DFT results

Formula  Symmetry  Functional  Result
monoclinic Cs3As2  C2/c  r2SCAN+rVV10  Bader partial charge averaged over Cs sites 0.68 e; Bader partial charge averaged over As sites -1.01 e
orthorhombic K2BrClF8  Immm  r2SCAN  Bader partial charge averaged over K sites 0.93 e; Bader partial charge averaged over Br sites 1.52 e; Bader partial charge averaged over Cl sites 1.23 e; Bader partial charge averaged over F sites -0.58 e
orthorhombic MgNi2O4  Pbcm  r2SCAN+U  Bader partial charge averaged over Mg sites 1.77 e; Bader partial charge averaged over Ni sites 1.45 e; Bader partial charge averaged over O sites -1.17 e
Cs2RbRuO4  C2  r2SCAN  Bader partial charge averaged over Cs sites 0.85 e; Bader partial charge averaged over Rb sites 0.85 e; Bader partial charge averaged over Ru sites 1.78 e; Bader partial charge averaged over O sites -1.08 e
tetragonal LaHf2Rh2  I4/mmm  r2SCAN  Bader partial charge averaged over La sites 1.39 e; Bader partial charge averaged over Hf sites 1.28 e; Bader partial charge averaged over Rh sites -1.97 e
trigonal Nb3Fe8Ga  P3m1  r2SCAN  Bader partial charge averaged over Nb sites 0.92 e; Bader partial charge averaged over Fe sites -0.34 e; Bader partial charge averaged over Ga sites -0.04 e
orthorhombic Nb2PS10  P2_12_12  r2SCAN+rVV10  Bader partial charge averaged over Nb sites 1.71 e; Bader partial charge averaged over P sites 1.58 e; Bader partial charge averaged over S sites -0.50 e
KBa2TcO6  P21/c  r2SCAN  Bader partial charge averaged over K sites 0.82 e; Bader partial charge averaged over Ba sites 1.63 e; Bader partial charge averaged over Tc sites 2.74 e; Bader partial charge averaged over O sites -1.14 e
Li3In2(PO4)3  P21/c  r2SCAN  Bader partial charge averaged over Li sites 0.91 e; Bader partial charge averaged over In sites 2.12 e; Bader partial charge averaged over P sites 3.89 e; Bader partial charge averaged over O sites -1.55 e
rhombohedral LaAu3Ga7  R-3c  r2SCAN  Bader partial charge averaged over La sites 1.55 e; Bader partial charge averaged over Au sites -1.17 e; Bader partial charge averaged over Ga sites 0.28 e
Sc6PdGa5  Cmmm  r2SCAN  Bader partial charge averaged over Sc sites 1.44 e; Bader partial charge averaged over Pd sites -1.65 e; Bader partial charge averaged over Ga sites -1.40 e
Sc4TiN5  I4/mmm  r2SCAN  Bader partial charge averaged over Sc sites 1.85 e; Bader partial charge averaged over Ti sites 1.92 e; Bader partial charge averaged over N sites -1.87 e